Q: What does r²SCAN give for La5Sc4Pt4 (I4/m)?
A: The magnetic moment is 0.00 μB per atom.

Q: What does r²SCAN give for Mg2PtGa3 (P63/mmc)?
A: The quadrupole coupling size (Ga) is 15.7 MHz and the highest NQR line (Ga) is 8.10 MHz.

Task: estimate the PBEsol+SOC result for V2Cu3Pd3 (C222) (remark: not the ground state).
Answer: density of states within about 0.4 eV of the Fermi level 0.951 states/eV per atom, largest spin moment on one atom 0.887 μB and largest orbital moment on one atom, in size 0.008 μB

Q: What does r²SCAN give for CsCl-type NpAs (Pm-3m)?
A: The magnetisation is 1.01 T and the spin polarisation at Fermi level is 96 %.

Q: What does r2SCAN+rVV10 give for Fm-3m Ir(111) on Fd-3m ZnAl2S4(110) (remark: this method failed a lab check: work of separation)?
A: The work of separation is 1.60 J/m².

Task: estimate the r2SCAN+rVV10 result for CsSb2S4 (P-1).
Answer: distance to the next valence band 0.36 eV

Task: estimate the r²SCAN result for LaPtAg (Cmcm).
Answer: reflectance (450 nm) 42 %, reflectance (550 nm) 47 %, reflectance (633 nm) 46 % and reflectance (650 nm) 45 %

Task: estimate the r²SCAN result for LaMg2In3 (P63/mmc).
Answer: colour CIELAB (L*) 86, colour CIELAB (a*) 1, colour CIELAB (b*) 4 and colour CIELAB (C*) 4

Q: What does B3LYP give for MgCr2O4 (magnesium chromite) (Fd-3m) (remark: in its own antiferromagnetic order)?
A: The magnetic moment is 0.00 μB per atom.

Q: What does r²SCAN give for In3GaP4 (R3m)?
A: The lowest optical phonon at the zone centre (negative if imaginary) is 46.90 cm⁻¹, the mean lattice thermal conductivity at 300 K is 35.25 W/(m K), the lattice thermal conductivity across the c axis at 300 K is 35.46 W/(m K), the lattice thermal conductivity along the c axis at 300 K is 34.82 W/(m K) and the mean lattice thermal conductivity at 300 K with a single isotope of each element is 35.71 W/(m K).

Q: What does MACE-MPA-0 (machine-learned potential) give for Sc4PtNi2Al (R-3m)?
A: The shear modulus (Hill average) is 40.34 GPa, the Young's modulus (Hill average) is 106.5 GPa, the elastic constant C11 is 162.0 GPa, the elastic constant C12 is 73.57 GPa, the elastic constant C13 is 65.98 GPa and the elastic constant C33 is 151.0 GPa.

Q: What does r²SCAN give for NaBeMnSe3 (Cmcm)?
A: The nearest neighbours (Be–Se) is 2.23 Å, the nearest neighbours (Mn–Se) is 2.54 Å and the nearest neighbours (Na–Se) is 2.98 Å.